Simulation summary

1. Ag2Mg9Y3 (space group Immm): r²SCAN real dielectric function ε1(633 nm) -6.6, imaginary part of the dielectric function at 633 nm 10
2. Au2RuY5 (space group Pbam): r²SCAN real dielectric function ε1(633 nm) -0.71, imaginary part of the dielectric function at 633 nm 15
3. CuRuY3 (space group Pmmn): r²SCAN real dielectric function ε1(633 nm) -0.26, imaginary part of the dielectric function at 633 nm 19
4. Al6ScY5 (space group Immm): r²SCAN real dielectric function ε1(633 nm) -0.51, imaginary part of the dielectric function at 633 nm 30
5. Au8Zn2Al3 (space group Cmmm): r²SCAN real dielectric function ε1(633 nm) -23, imaginary part of the dielectric function at 633 nm 14
6. La4Pt3Si (space group Pmm2): r²SCAN real dielectric function ε1(633 nm) -0.64, imaginary part of the dielectric function at 633 nm 15
7. SnTe2 (space group I4/mmm): r2SCAN+rVV10 real dielectric function ε1(633 nm) -1.3, imaginary part of the dielectric function at 633 nm 32
8. Sr2Au3 (space group R-3m): r²SCAN real dielectric function ε1(633 nm) -7.7, imaginary part of the dielectric function at 633 nm 6.8
9. CCaPdRh2 (space group P4/mmm): r²SCAN real dielectric function ε1(633 nm) -1.5, imaginary part of the dielectric function at 633 nm 21
10. PRhTi (space group Pnma): r²SCAN real dielectric function ε1(633 nm) 6.3, imaginary part of the dielectric function at 633 nm 25
11. CoFeInNb (space group F-43m): r²SCAN real dielectric function ε1(633 nm) 6.8, imaginary part of the dielectric function at 633 nm 22
12. Co4Si2Zr (space group P42/mnm): r²SCAN real dielectric function ε1(633 nm) -2.7, imaginary part of the dielectric function at 633 nm 25